Ge3TeSe2 [P21/m, #11] / r2SCAN+rVV10 / B/G 1.82 / longitudinal acoustic velocity 2.99 km s⁻¹ / shear wave velocity 1.68 km s⁻¹ / Debye sound velocity vD 1.87 km s⁻¹ / Debye temperature TD 191 K / minimum lattice thermal conductivity κ_min 0.42 W/(m·K)
InIrRhSc [F-43m, #216] / DFT-r2SCAN (remark: metallic, and in good metals electrons carry most of the heat) / B/G 2.18 / longitudinal acoustic velocity 5.01 km s⁻¹ / shear wave velocity 2.67 km s⁻¹ / Debye sound velocity vD 2.98 km s⁻¹ / Debye temperature TD 349 K / minimum lattice thermal conductivity κ_min 0.89 W/(m·K)
tricalcium aluminate [I4/mmm, #139] / DFT-r2SCAN / B/G 1.89 / longitudinal acoustic velocity 8.47 km s⁻¹ / shear wave velocity 4.72 km s⁻¹ / Debye sound velocity vD 5.25 km s⁻¹ / Debye temperature TD 694 K / minimum lattice thermal conductivity κ_min 2.0 W/(m·K)
SnZnY2Ge [Pmmn, #59] / DFT-r2SCAN (remark: metallic, and in good metals electrons carry most of the heat) / B/G 1.68 / longitudinal acoustic velocity 4.63 km s⁻¹ / shear wave velocity 2.67 km s⁻¹ / Debye sound velocity vD 2.96 km s⁻¹ / Debye temperature TD 304 K / minimum lattice thermal conductivity κ_min 0.66 W/(m·K)
InMg2Si [P21/m, #11] / DFT-r2SCAN (remark: metallic, and in good metals electrons carry most of the heat) / B/G 2.19 / longitudinal acoustic velocity 4.72 km s⁻¹ / shear wave velocity 2.52 km s⁻¹ / Debye sound velocity vD 2.81 km s⁻¹ / Debye temperature TD 303 K / minimum lattice thermal conductivity κ_min 0.71 W/(m·K)
Ga2Pt9Fe [P4/mmm, #123] / DFT-r2SCAN (remark: metallic, and in good metals electrons carry most of the heat) / B/G 2.86 / longitudinal acoustic velocity 4.43 km s⁻¹ / shear wave velocity 2.16 km s⁻¹ / Debye sound velocity vD 2.43 km s⁻¹ / Debye temperature TD 294 K / minimum lattice thermal conductivity κ_min 0.81 W/(m·K)
MnKRbF6 [F-43m, #216] / r2SCAN+U / B/G 2.17 / longitudinal acoustic velocity 3.22 km s⁻¹ / shear wave velocity 1.72 km s⁻¹ / Debye sound velocity vD 1.92 km s⁻¹ / Debye temperature TD 227 K / minimum lattice thermal conductivity κ_min 0.58 W/(m·K)
SnNi6Sb [P4/mmm, #123] / DFT-r2SCAN (remark: metallic, and in good metals electrons carry most of the heat) / B/G 2.22 / longitudinal acoustic velocity 5.54 km s⁻¹ / shear wave velocity 2.94 km s⁻¹ / Debye sound velocity vD 3.29 km s⁻¹ / Debye temperature TD 421 K / minimum lattice thermal conductivity κ_min 1.2 W/(m·K)